Calculated properties

In₅As₃Se₃ in Pmm2, holes; HSE06+SOC; peak thermoelectric power factor per relaxation time at 300 K 5.9 ×10¹⁰ W/(m K² s); peak thermoelectric power factor per relaxation time at 600 K 15 ×10¹⁰ W/(m K² s); peak thermoelectric power factor per relaxation time at 900 K 23 ×10¹⁰ W/(m K² s)